DFT results

We ran LDA on Ca₃BaS₄ in P4/mmm and found that its CBM effective mass is 0.42 m0.

When Sr2ScTaO6 in P4/mmm is calculated with LDA, the CBM effective mass is 0.55 m0.

When C₃H₆P₂O₃ in Pmn2₁ is calculated with r2SCAN+rVV10, the CBM effective mass is 2.60 m0.

When GaOF in P4₁2₁2 is calculated with r2SCAN, the CBM effective mass is 0.37 m0.